DFT results

Formula & Space group & Functional & Result \\
\hline
Pb$_4$Te$_5$Zn & C2/m & MACE-MPA-0 (machine-learned potential) & unit cell volume 662.5 Å³; number of atoms in the cell 20; volume per atom 33.12 Å³ \\
KH$_3$Se$_2$O$_6$ (potassium trihydrogen selenite) & Pbcn & AM05 & unit cell volume (Z = 4) 701.8 Å³ \\
Be$_2$CoCr & Fm$\bar{3}$m & MACE-MPA-0 (machine-learned potential) & unit cell volume 151.3 Å³; number of atoms in the cell 16; volume per atom 9.455 Å³ \\
GdO$_2$ & Fm$\bar{3}$m & HISS & unit cell volume (12 atoms) 163.0 Å³; volume per atom 13.59 Å³ \\